r²SCAN run on MgNiRuSn in F-43m finished: Ni 3d PDOS at EF (states/eV/Ni atom) = 0.61, Ru 4d PDOS at EF (states/eV/Ru atom) = 0.78, Sn 5s PDOS at EF (states/eV/Sn atom) = 0.020, Sn 5p PDOS at EF (states/eV/Sn atom) = 0.27
r²SCAN run on Ca2Au5Ga2 in P4/mmm finished: Ca 3d PDOS at EF (states/eV/Ca atom) = 0.28, Au 5d PDOS at EF (states/eV/Au atom) = 0.065, Ga 4s PDOS at EF (states/eV/Ga atom) = 0.065, Ga 4p PDOS at EF (states/eV/Ga atom) = 0.40
r²SCAN run on Sc2Mg2Ag3Zn in P-4m2 finished: Sc 3d PDOS at EF (states/eV/Sc atom) = 1.44, Ag 4d PDOS at EF (states/eV/Ag atom) = 0.058, Zn 3d PDOS at EF (states/eV/Zn atom) = 0.011
r²SCAN run on Zr2Co3Pt in R-3m finished: Zr 4d PDOS at EF (states/eV/Zr atom) = 0.97, Co 3d PDOS at EF (states/eV/Co atom) = 0.68, Pt 5d PDOS at EF (states/eV/Pt atom) = 0.18
r2SCAN+rVV10 run on Ge3AsTe6 in P21/m finished: Ge 4s PDOS at EF (states/eV/Ge atom) = 0.13, Ge 4p PDOS at EF (states/eV/Ge atom) = 0.087, As 4s PDOS at EF (states/eV/As atom) = 0.016, As 4p PDOS at EF (states/eV/As atom) = 0.11, Te 5s PDOS at EF (states/eV/Te atom) = 0.012, Te 5p PDOS at EF (states/eV/Te atom) = 0.32
r²SCAN run on Nb3Rh3Pd2 in Immm finished: Nb 4d PDOS at EF (states/eV/Nb atom) = 0.88, Rh 4d PDOS at EF (states/eV/Rh atom) = 0.58, Pd 4d PDOS at EF (states/eV/Pd atom) = 0.27
r²SCAN run on LaYPdAu in Amm2 finished: La 5d PDOS at EF (states/eV/La atom) = 0.90, La 4f PDOS at EF (states/eV/La atom) = 0.10, Y 4d PDOS at EF (states/eV/Y atom) = 0.76, Pd 4d PDOS at EF (states/eV/Pd atom) = 0.095, Au 5d PDOS at EF (states/eV/Au atom) = 0.054
r²SCAN run on CaAl11 in I41/amd finished: Ca 3d PDOS at EF (states/eV/Ca atom) = 0.36, Al 3p PDOS at EF (states/eV/Al atom) = 0.30
r²SCAN run on MgNi2Zn3 in P6/mmm finished: Ni 3d PDOS at EF (states/eV/Ni atom) = 0.64, Zn 3d PDOS at EF (states/eV/Zn atom) = 0.013
r²SCAN run on RhPt2Zn5 in I4/mmm finished: Rh 4d PDOS at EF (states/eV/Rh atom) = 0.39, Pt 5d PDOS at EF (states/eV/Pt atom) = 0.16, Zn 3d PDOS at EF (states/eV/Zn atom) = 0.008
r²SCAN run on Y2ZnC in P63/mmc finished: Y 4d PDOS at EF (states/eV/Y atom) = 0.27, Zn 3d PDOS at EF (states/eV/Zn atom) = 0.003, C 2p PDOS at EF (states/eV/C atom) = 0.030
r²SCAN run on Mn3Cr3S8 in R-3m finished: Mn 3d PDOS at EF (states/eV/Mn atom) = 0.37, Cr 3d PDOS at EF (states/eV/Cr atom) = 0.072, S 3p PDOS at EF (states/eV/S atom) = 0.23
r²SCAN run on BaPt2Ge in Pmmn finished: Ba 5d PDOS at EF (states/eV/Ba atom) = 0.34, Pt 5d PDOS at EF (states/eV/Pt atom) = 0.20, Ge 4s PDOS at EF (states/eV/Ge atom) = 0.047, Ge 4p PDOS at EF (states/eV/Ge atom) = 0.27
r²SCAN run on YOs4P12 in Im-3 finished: Y 4d PDOS at EF (states/eV/Y atom) = 0.086, Os 5d PDOS at EF (states/eV/Os atom) = 0.31, P 3p PDOS at EF (states/eV/P atom) = 0.23
r²SCAN run on GdAu2Zn3 in P6/mmm finished: Gd 5d PDOS at EF (states/eV/Gd atom) = 0.96, Gd 4f PDOS at EF (states/eV/Gd atom) = 0.062, Au 5d PDOS at EF (states/eV/Au atom) = 0.075, Zn 3d PDOS at EF (states/eV/Zn atom) = 0.008
r²SCAN run on Sr3Pt3Cu in C2/m finished: Sr 4d PDOS at EF (states/eV/Sr atom) = 0.21, Pt 5d PDOS at EF (states/eV/Pt atom) = 0.15, Cu 3d PDOS at EF (states/eV/Cu atom) = 0.11
r²SCAN run on Mo3Rh3Pt2 in Pmmm finished: Mo 4d PDOS at EF (states/eV/Mo atom) = 1.02, Rh 4d PDOS at EF (states/eV/Rh atom) = 0.68, Pt 5d PDOS at EF (states/eV/Pt atom) = 0.38
r²SCAN run on pentacopper silicide (Cu5Si) in P4/mmm finished: Cu 3d PDOS at EF (states/eV/Cu atom) = 0.092, Si 3p PDOS at EF (states/eV/Si atom) = 0.23
r²SCAN run on Y2RuIrGa in Imm2 finished: Y 4d PDOS at EF (states/eV/Y atom) = 0.42, Ru 4d PDOS at EF (states/eV/Ru atom) = 0.67, Ir 5d PDOS at EF (states/eV/Ir atom) = 0.36, Ga 4s PDOS at EF (states/eV/Ga atom) = 0.039, Ga 4p PDOS at EF (states/eV/Ga atom) = 0.34
r²SCAN run on Ba2Zr2O5 in P4/mmm finished: Ba 5d PDOS at EF (states/eV/Ba atom) = 0.037, Zr 4d PDOS at EF (states/eV/Zr atom) = 0.17, O 2p PDOS at EF (states/eV/O atom) = 0.004
r²SCAN run on Pt8Ge2B in C2/m finished: Pt 5d PDOS at EF (states/eV/Pt atom) = 0.36, Ge 4s PDOS at EF (states/eV/Ge atom) = 0.042, Ge 4p PDOS at EF (states/eV/Ge atom) = 0.16, B 2p PDOS at EF (states/eV/B atom) = 0.084
r²SCAN run on Y3Mg3Ag2Zn in P-62m finished: Y 4d PDOS at EF (states/eV/Y atom) = 1.19, Ag 4d PDOS at EF (states/eV/Ag atom) = 0.045, Zn 3d PDOS at EF (states/eV/Zn atom) = 0.006
r²SCAN run on Hf2Ni2Pd in P4/mbm finished: Hf 5d PDOS at EF (states/eV/Hf atom) = 0.81, Ni 3d PDOS at EF (states/eV/Ni atom) = 0.32, Pd 4d PDOS at EF (states/eV/Pd atom) = 0.12
r²SCAN run on Ca2Fe12P7 in Pm finished: Ca 3d PDOS at EF (states/eV/Ca atom) = 0.13, Fe 3d PDOS at EF (states/eV/Fe atom) = 0.52, P 3p PDOS at EF (states/eV/P atom) = 0.10